Crystal & Symmetry & System & Theory & Remark & Result \\
\hline
SrBe₄SnO₇ & P6₃mc & - & HSE & - & calculated band gap Eg 6.49 eV \\
Cu₂Zn₀.₈₇₅Mg₀.₁₂₅SiS₄ & Pmn2₁ & randomly substituted solid solution & HSE & - & bandgap calculated with spin–orbit coupling (SOC) 2.69 eV; calculated bowing constant of the band gap 0.29 eV \\
YRuO4 & P21/c & - & r²SCAN shifted to the HSE06 gap & - & refractive index at 589 nm for light polarized at 5° to a 3.15; nb(589 nm) 3.42; RI at 589 nm (close to the ab-plane normal) 3.58 \\
ordered Rb₀.₅K₀.₅SbS₂ & C2 & - & TASK & - & hole effective mass (harmonic mean over directions) 1.431 mₑ \\
PNO & I2₁2₁2₁ & - & DD-r²SCANH & - & calculated band gap Eg 8.43 eV \\
Zr₉Pd₁₁ & I4/m & - & r²SCAN & - & g(EF) 0.70 per eV per atom \\
BaSrCaFeO₆ & F-43m & Mg-for-Ca substitution, 1 out of 4 & HSE & - & average DOS within approximately ±0.4 eV of the Fermi level 0.217 states/eV per atom; spin polarization around the Fermi energy -78.19 %; total magnetization of the cell 16 μ_B; max. atomic spin moment ms 2.670 μ_B \\
TiVCu4In2 & P4/mmm & - & r²SCAN + SOC & - & magnetocrystalline anisotropy energy per unit volume 0.038 MJ/m³; magnetic anisotropy energy (MAE) 0.029 meV per magnetic atom \\
arsenopyrite-type RuSbS & - & - & r²SCAN & - & mass-specific heat capacity at 300 K 0.265 J/(g K) \\
Mg2Ir5AlB2 & P4/mbm & - & r²SCAN & - & plasma frequency 4.63 eV; r.m.s. Fermi speed 6.35 ×10⁵ m/s; ρ·λ 15.8 ×10⁻¹⁶ Ω m²; minimum plasma frequency 3.67 eV; maximum Drude plasma frequency 6.11 eV; ρλ product along the best axis 9.49 ×10⁻¹⁶ Ω m² \\
ordered NbW₀.₅Mo₀.₅Se₄ & Pmm2 & +1.5% uniaxial deformation along [100] & optB88-vdW & - & average DOS within approximately ±0.4 eV of the Fermi level 0.437 states/eV per atom; strain energy 1.999 meV per atom; applied uniaxial stress (σ > 0 for tension) 1.883 GPa \\
scandium(III) selenide & C2/m & - & r²SCAN & - & root mean square displacement (RMSD) of Sc along the crystallographic a axis at 298 K 0.091 angstrom; square root of the b-axis mean-square displacement of Sc at 298 K 0.089 angstrom; 298 K rms displacement ⟨u_c²⟩^(1/2) of scandium atoms 0.097 angstrom; root mean square displacement (RMSD) of Se along the crystallographic a axis at 298 K 0.088 angstrom; square root of the b-axis mean-square displacement of Se at 298 K 0.088 angstrom; 298 K rms displacement ⟨u_c²⟩^(1/2) of selenium atoms 0.089 angstrom \\
wurtzite zinc oxide & P6₃mc & Sn-for-Zn substitution & r²SCAN & - & trap level Et − Ev (2+/+) 1.24 eV \\
ordered Hf₀.₅Zr₀.₅Ag₂ & P4/mmm & - & r²SCAN & - & calculated band gap Eg 0.00 eV \\
TiMn₂P₁₂ & C2/c & - & r²SCAN & - & μ_0M_s 0.025 T; DOS spin polarization at EF 0.0 % \\
RaInO₆I & P312 & keeping the RaAlO₆I lattice & r²SCAN+D4 & - & wavenumber of the lowest-lying optical phonon at the Brillouin zone centre (negative if imaginary) 46.73 cm-1; one-third of the trace of the high-frequency dielectric tensor 3.231; directionally averaged long-wavelength refractive index 1.797; birefringence Δn (ne − no) -0.018 \\
Rb₂Ga₂As₂O & C2/m & - & HSE & - & lowest photon energy hν with α ≥ 10 μm⁻¹ 2.888 eV; reflectance (589 nm) 23.24 %; 589 nm refractive index 2.848; extinction coefficient κ (λ = 589 nm) 0.185; 193 nm refractive index 1.984; extinction coefficient κ (λ = 193 nm) 1.764 \\
Ti₃Ta₂Nb₂ & C2/m & - & r²SCAN & metallic, and in good metals electrons carry most of the heat & B/G 3.57; longitudinal sound velocity vL 4.68 km s⁻¹; transverse sound velocity 2.11 km s⁻¹; average speed of sound 2.38 km s⁻¹; Debye characteristic temperature 273 K; glass limit of κ_lat 0.73 W/m·K \\
Ba3CeMn2O9 & P-3m1 & - & r²SCAN+U shifted to the HSE06 gap & - & refractive index in the long-wavelength limit 2.40; clamped-ion dielectric permittivity ε(∞) 5.74; 589 nm refractive index 2.56; optical anisotropy Δn in the long-wavelength limit 0.024; 589 nm birefringence 0.037; Abbe number Vd 9.4 \\
InGaZnO4 & P2/m & Mg on Zn's site next to N on O's site, an ordered alloy & PBE0 & Mg_Zn–N_O(+4) has rearranged away from the named sites; Mg_Zn–N_O(+4) may not be converged; N_O(+4) may not be converged & pairing energy (positive if bound) for Mg_Zn× + N_O•••• ⇌ (Mg_Zn–N_O)•••• -0.67 eV \\
Li₂GeMoN₄ & I-4 & - & r²SCAN & - & formation energy per atom -0.56 eV/atom \\
lanthanum yttrium oxide (110) on top of MgMoN₂(10-10) & - & - & r²SCAN+rVV10 & - & work of separation 1.64 J m-2; minimum interfacial distance 1.99 angstrom; interface dipole (ID) -2.13 eV \\
Cu₂TiTe₃ & C2/m & Cu interstitial & r²SCAN with HSE06 band edges & - & no. of unpaired e⁻ (charge +1) 0.00; no. of unpaired e⁻ (charge 0) 1 \\
Pb2MnO4 & P-421c & - & GGA-PBEsol & in its own antiferromagnetic order & net spin moment 0.00 Bohr magnetons per atom \\